First-principles data

Hf2MnNi2 [Immm]; N12 (remark: doubtful: it relaxed to a cell whose proportions differ from the given one's by over 8%); conventional cell volume (Z = 2): 148.5 Å³
CsRbTe (cesium rubidium telluride) [F-43m]; r2SCAN meta-GGA; volume of the unit cell (Z = 4): 677.8 Å³
MgMn2Ni3Ge3 (magnesium manganese nickel germanide) [Pnma]; r2SCAN meta-GGA; unit cell volume (Z = 4): 505.8 Å³; volume per atom: 14.05 Å³
monoclinic HfO2 [P21/c]; r2SCAN meta-GGA; volume of the conventional unit cell (Z = 4): 138.4 Å³; volume per atom: 11.53 Å³